DFT results

[r2SCAN+U] Cs₂LiCeCl₆ elpasolite: mean Bader atomic volume of cesium = 38.9 Å3, mean Bader atomic volume of lithium = 3.8 Å3, mean Bader atomic volume of cerium = 19.5 Å3, mean Bader atomic volume of chlorine = 34.0 Å3
[r2SCAN+U] Zn₂NiMn₃O₈ in C2/m: DOS effective mass md* of the conduction band = 0.97 mₑ, electron effective density of states (Nc) at 300 K = 2.4e+19 per cm³, separation between the lowest conduction band and the next one of the same spin = 0.62 eV, separation between the spin-up and spin-down conduction band minima = 1.24 eV, hole effective mass mp* = 2.0 mₑ, valence band DOS mass = 1.3 mₑ
[HSE06 with spin–orbit coupling] K₂MgCl₄ in I4/mmm, holes: 900 K Seebeck coefficient when doped to 1e+18 carriers per cubic centimeter = 841 uV/K, 900 K Seebeck coefficient when doped to 1e+19 carriers per cubic centimeter = 643 uV/K, 900 K Seebeck coefficient when doped to 1e+20 carriers per cubic centimeter = 445 uV/K, 900 K Seebeck coefficient when doped to 1e+21 carriers per cubic centimeter = 251 uV/K
[DFT-r2SCAN] Zr₅Co₂Cu in I4/mcm: largest sphere-integrated spin magnetic moment = 0.76 Bohr magnetons, energy of the lowest competing magnetic order relative to the lowest altermagnetic order = -3.8 meV per magnetic atom
[r2SCAN+rVV10] Cs₂NbCl₄F₂ in C2/m: E above hull = 0.0 meV atom⁻¹, cohesive energy = 4.20 eV/atom, crystallographic density Dx = 3.50 g/cm³
[DFT-r2SCAN] Ca₄Ti₃O₁₀ in Pbca: single-crystal elastic constant C11 = 269 GPa, single-crystal elastic constant C12 = 106 GPa, single-crystal elastic constant C13 = 123 GPa, single-crystal elastic constant C22 = 250 GPa, single-crystal elastic constant C23 = 116 GPa, single-crystal elastic constant C33 = 285 GPa
[DFT-r2SCAN] RbAs₄F₁₃ in I-4: F 2p orbital occupancy per atom = 5.6, band center ε_2p − E_VBM of occupied F states = -3.19 eV
[r2SCAN+U] Ca2FeO3Cl in P4/nmm, (102) surface, ending in O over Fe, Ca, O and O: occupied surface-state energy relative to the VBM = 0.25 eV, offset of the empty surface band minimum below the bulk CBM = 0.56 eV, mean in-plane tensile surface stress = 1.3 N/m